First-principles data

According to r2SCAN+rVV10 with HSE06 band edges, interstitial S in SiS2 (P21/c) has a (+/0) thermodynamic transition level above the valence band edge of 0.79 eV, a (+/0) thermodynamic transition level below the conduction band edge of 3.29 eV, a (0/2-) thermodynamic transition level above the valence band edge of 3.43 eV and a (0/2-) thermodynamic transition level below the conduction band edge of 0.65 eV.
According to DFT (PBEsol), GeSe$_3$Sn$_2$ (P3m1) ((11$\bar{2}$0) in-plane biaxial strain of -1.6%) has a mean atomic volume of 24.2 Å³ per atom.
At the r2SCAN meta-GGA level, La3Co7Ni2 (R-3m) shows an elastic constant C$_{11}$ of 173 GPa, an elastic constant C$_{12}$ of 103 GPa, an elastic constant C$_{13}$ of 58.5 GPa, an elastic constant C$_{33}$ of 161 GPa, an elastic constant C$_{44}$ of 24.3 GPa and an elastic constant C$_{14}$ of 0.7 GPa.
According to PET-OMat-S (machine-learned potential), CTi$_2$Zr (Cmmm) has an arithmetic mean of the Voigt and Reuss shear moduli of 55.08 GPa, a polycrystalline Young's modulus (Hill) of 142.8 GPa, a ν$_H$ of 0.296, a longitudinal wave velocity of the polycrystalline aggregate of 6.076 km/s, a shear sound speed (polycrystalline) of 3.269 km/s and a θ$_D$ from elastic constants of 431.0 K.